Calculated properties

At the PBE0 level, zinc-blende SiGe (F-43m) (at 1 GPa) shows a calculated E_g (direct) of 3.214 eV. At the WC level, Fe2PtNi (P4/mmm) shows a DOS within ~0.4 eV of E_F of 0.843 states/eV per atom, a spin polarization near E_F of -18.35 % and a max. atomic spin moment m_s of 2.729 μB. At the PET-OMat-S (machine-learned potential) level, Y2C (R-3m) (+3% uniaxial strain along [0001], other dimensions held) shows a lowest ω_opt(Γ) (< 0 if imaginary) of 130.0 cm⁻¹. At the GW (G0W0@PBE) level, ordered Sc0.5In0.5N (R-3m) shows a calculated VBM–CBM gap of 2.95 eV. At the DFT (PBE) level, CuZr4Se4 (P-43m) shows a total magnetic moment per atom of 0.00 μB/atom. At the PBE+D3(BJ) level, a free-standing 2D crystal of InS (two layers, parallel, S over S) shows a binding energy per unit area between the two layers of 0.179 J/m2. According to DFT (PBEsol), AlB2-type TaB2 (P6/mmm) (-1.2% uniaxial strain along [11-20]) has an electron-phonon coupling strength λ of 0.849 and an electron mean free path (EMFP) at 300 K of 6.687 nm. At the MACE-MPA-0 (machine-learned potential) level, Pd2BC2 (I4/mmm) shows an atomic volume of 10.7 Å^3/atom. At the r2SCAN meta-GGA level, Rb2Pt4AgTl3 (P-4m2) shows a density of 11.04 g cm⁻³, an E_coh per atom of 3.44 eV per atom and a total DOS at the Fermi energy of 0.34 per eV per atom. According to r2SCAN+rVV10, TlBiSe2 (R-3m) has a density of 8.05 g cm⁻³, a ΔE vs. competing phases of -48 meV per atom and an E_coh per atom of 3.08 eV per atom. According to HSE06 hybrid DFT, Hg3Sb2F12 (C2) has a calculated VBM–CBM gap of 3.01 eV. At the HSE06 hybrid DFT level, Cu2In2SiS6 (Cc) shows a total magnetic moment per atom of 0.00 μB/atom. At the DFT (PBEsol) level, gamma-CuBr (at 1 GPa) shows a cell length a of 5.557 Å, a density of 5.552 g cm⁻³, an average distance from each atom to its closest neighbor of 2.406 Å, a shortest Cu–neighbor distance in the first coordination shell of 2.406 Å, a longest center-to-vertex distance in the Cu coordination polyhedron of 2.406 Å and a relative volume change of -1.689 %. In the lab, CuBr (F-43m) at ambient pressure shows a density of 5.05 g/cm³. In the lab, CuBr (cubic, F-43m) at ambient pressure shows a = 5.68 Å. According to r2SCAN meta-GGA, HfZn2 (Fd-3m) (on the lattice of HfW2) has an electron-phonon resistivity at 300 K of 61.7 uOhm cm. According to DFT (PBEsol), YAlSi (100) (Cmcm) (6.0 Å film) has a γ_surf of 1.44 J/m2. At the r2SCAN meta-GGA level, Lu6YOs3 (P63mc) shows an atomic volume of 23.8 Å^3/atom. At the r2SCAN meta-GGA level, Na2MgGeS4 (Pc) shows a density of 2.30 g cm⁻³, a ΔE vs. competing phases of 23 meV per atom and an E_coh per atom of 3.59 eV per atom. At the RPBE level, the (100) surface of LaNiGaGe2 (I4mm) shows a RPBE activation energy for H2 dissociation from the gas phase of 0.26 eV and a DFT-RPBE energy of side-by-side H2 dissociation products of -0.09 eV. At the DFT (PBE) level, CaFeOS (P63mc) shows a maximum local moment m_max of 2.67 μB, a magnetization of 0.00 T, a magnitude of the spin polarisation of the Fermi-level density of states of 0.0 % and a min(E_non-FM) − E_FM of -114 meV per magnetic atom. At the r2SCAN+U level, CoSbF6 (P2) shows an atomic volume of 11.8 Å^3/atom. At the r2SCAN+rVV10 level, AgPb2BiSe4 (Cmmm) shows a total magnetic moment per atom of 0.00 μB/atom. At the r2SCAN+rVV10 level, Au2ReCl6 (P2/c) shows a maximum local moment m_max of 1.61 μB, a magnetization of 0.00 T and a min(E_non-FM) − E_FM of -7 meV per magnetic atom. According to DFT (PBEsol), 2H-SiC (P63mc) (at 3 GPa) has a lowest ω_opt(Γ) (< 0 if imaginary) of 251.4 cm⁻¹, an orientation-averaged phonon thermal conductivity at 300 K of 548.1 W/(m·K), a 300 K lattice thermal conductivity (LTC) transverse to the c axis of 574.1 W/(m·K), a c-axis lattice thermal conductivity at 300 K of 496.3 W/(m·K) and a mean phonon thermal conductivity κ_ph at 300 K, excluding phonon-isotope scattering of 624.8 W/(m·K). In experiments on SiC (4H, P63mc) at ambient pressure, the thermal conductivity is 345 W/(m K) (single crystal, along c, 300 K, semi-insulating). In experiments on SiC (6H, P63mc) at ambient pressure, the thermal conductivity is 4.9 W/(cm K) (298 K) and the thermal conductivity is 490 W/(m K) (single crystal, in the basal plane, 300 K, high purity). At the r2SCAN meta-GGA level, Hf2SiO6 (Imm2) shows a static relative permittivity of 16.0.